Computed values

formula  symmetry  theory  remark  result
orthorhombic HfRh5  Cmmm  HSE06 hybrid DFT  -  cell volume V 173.8 Å³; number of formula units Z 2; volume per atom 14.49 Å³
trigonal MgZn5STe5  P3m1  DFT-LDA  -  cell volume V (12 atoms) 316.1 Å³; volume per atom 26.34 Å³
VMn2Sn  P4/mmm  DFT (PBEsol)  doubtful  cell volume V 55.07 Å³; number of atoms in the cell 4
AgZn2GaSe4  I-42m  r2SCAN meta-GGA  -  cell volume V (Z = 2) 380.5 Å³
monoclinic molybdenum diselenide  Cm  DFT-LDA  -  cell volume V 117.9 Å³; number of formula units Z 2
orthorhombic ordered Ga0.5Al0.5  Aem2  PET-OMat-S (machine-learned potential)  -  cell volume V 160.3 Å³; number of atoms in the cell 8
cubic PtSi2  Fm-3m  DFT (PBEsol)  -  cell volume V 192.2 Å³; number of atoms in the cell 12
monoclinic C2H10F10N2Np2  C2/c  r2SCAN+rVV10  -  cell volume V 964.1 Å³; number of atoms in the cell 104
tetragonal ordered YGa0.5Al0.5  P4/mmm  PET-OMat-S (machine-learned potential)  -  cell volume V (4 atoms) 92.34 Å³
orthorhombic LuZr5Ge4  Amm2  r2SCAN meta-GGA  -  cell volume V (Z = 2) 398.8 Å³
RhSbAs  P21/c  r2SCAN meta-GGA  -  cell volume V (Z = 4) 236.8 Å³; volume per atom 19.73 Å³
monoclinic MoPt  P21/m  DFT (PBEsol)  -  cell volume V (4 atoms) 60.36 Å³
tetragonal V2MoIr9  P4/mmm  SevenNet-0 (machine-learned potential)  -  cell volume V 172.3 Å³; number of formula units Z 1; volume per atom 14.36 Å³
zinc-blende GaSb  F-43m  rSCAN  -  cell volume V 229.9 Å³; number of atoms in the cell 8
tetragonal CaCo2Ni2  I4/mmm  r2SCAN meta-GGA  -  cell volume V (10 atoms) 146.9 Å³
zinc-blende Si0.5Ge0.5  F-43m  revPBE  -  cell volume V 179.7 Å³; number of atoms in the cell 8